Computed values

crystal; symmetry; functional; result
TlGaGeTe3; Cmcm; r²SCAN+rVV10; "distance to the convex hull 40 meV atom⁻¹; cohesion energy 3.11 eV per atom; total density of states (TDOS) at E_F 0.015 per eV per atom; γ_bare 0.18 mJ/(mol K²); density 6.72 g/cm3; formation energy with SOC -0.252 eV per atom"
TmFe6Ge6; Immm; r²SCAN; "distance to the convex hull 0.0 meV atom⁻¹; total density of states (TDOS) at E_F 0.36 per eV per atom; γ_bare 11.0 mJ/(mol K²); density 8.50 g/cm3; total moment (4f moments not included) 0.00 μB per formula unit"
FeRu4Ga3; P4/mmm; r²SCAN; "distance to the convex hull 27 meV atom⁻¹; cohesion energy 5.05 eV per atom; total density of states (TDOS) at E_F 0.82 per eV per atom; γ_bare 15.44 mJ/(mol K²); density 10.42 g/cm3"
Ba2Ir2Al3; C2/m; r²SCAN; "distance to the convex hull 66 meV atom⁻¹; cohesion energy 4.78 eV per atom; total density of states (TDOS) at E_F 0.46 per eV per atom; γ_bare 7.63 mJ/(mol K²); density 7.50 g/cm3; formation energy with SOC -0.610 eV per atom"
La4PtSn3; Pmm2; r²SCAN; "distance to the convex hull 67 meV atom⁻¹; cohesion energy 4.85 eV per atom; total density of states (TDOS) at E_F 0.64 per eV per atom; γ_bare 12.08 mJ/(mol K²); density 7.49 g/cm3; formation energy with SOC -0.944 eV per atom"
Hf5AlSn2; I4/mcm; r²SCAN; "distance to the convex hull 0.0 meV atom⁻¹; cohesion energy 5.69 eV per atom; total density of states (TDOS) at E_F 0.83 per eV per atom; γ_bare 15.60 mJ/(mol K²); density 11.44 g/cm3; formation energy with SOC -0.449 eV per atom"
Mg4Rh7As6; Im-3m; r²SCAN; "distance to the convex hull 0.0 meV atom⁻¹; cohesion energy 4.36 eV per atom; total density of states (TDOS) at E_F 0.33 per eV per atom; γ_bare 13.4 mJ/(mol K²); density 7.96 g/cm3"
Ba8RhAu2In; P2/m; r²SCAN; "distance to the convex hull 59 meV atom⁻¹; cohesion energy 2.99 eV per atom; total density of states (TDOS) at E_F 0.84 per eV per atom; γ_bare 23.8 mJ/(mol K²); density 4.78 g/cm3; formation energy with SOC -0.402 eV per atom"
YCoPdSi2; I-4m2; r²SCAN; "distance to the convex hull 25 meV atom⁻¹; cohesion energy 5.30 eV per atom; total density of states (TDOS) at E_F 0.42 per eV per atom; γ_bare 4.95 mJ/(mol K²); density 6.45 g/cm3"
CaPt2Ga5; Immm; r²SCAN; "distance to the convex hull 48 meV atom⁻¹; cohesion energy 4.12 eV per atom; total density of states (TDOS) at E_F 0.25 per eV per atom; γ_bare 4.72 mJ/(mol K²); density 8.90 g/cm3; formation energy with SOC -0.652 eV per atom"
Al2Am2SiO7; P21; r²SCAN; "distance to the convex hull 27 meV atom⁻¹; cohesion energy 6.17 eV per atom; total density of states (TDOS) at E_F 0.06 per eV per atom; γ_bare 1.7 mJ/(mol K²); density 6.92 g/cm3; formation energy with SOC -3.112 eV per atom"
3R-Ta2CS2; -; r²SCAN+rVV10; "distance to the convex hull 16 meV atom⁻¹; cohesion energy 7.19 eV per atom; total density of states (TDOS) at E_F 0.28 per eV per atom; γ_bare 3.25 mJ/(mol K²); density 9.09 g/cm3; formation energy with SOC -1.074 eV per atom"
Sr2MgOsO6; I4/m; r²SCAN; "distance to the convex hull 0.0 meV atom⁻¹; cohesion energy 5.52 eV per atom; total density of states (TDOS) at E_F 0.34 per eV per atom; γ_bare 8.1 mJ/(mol K²); density 6.61 g/cm3; formation energy with SOC -2.476 eV per atom"
Y2CuZn3Al4; P-4m2; r²SCAN; "distance to the convex hull 41 meV atom⁻¹; cohesion energy 3.53 eV per atom; total density of states (TDOS) at E_F 0.32 per eV per atom; γ_bare 7.4 mJ/(mol K²); density 5.04 g/cm3"
Zr2Ti5Co2Pd; P4/mbm; r²SCAN; "distance to the convex hull 52 meV atom⁻¹; cohesion energy 5.09 eV per atom; total density of states (TDOS) at E_F 1.06 per eV per atom; γ_bare 25.0 mJ/(mol K²); density 6.45 g/cm3"
Rb4Cu3Br10; I4/mmm; r²SCAN+rVV10; "distance to the convex hull 11 meV atom⁻¹; cohesion energy 2.96 eV per atom; total density of states (TDOS) at E_F 0.30 per eV per atom; γ_bare 11.9 mJ/(mol K²); density 4.59 g/cm3"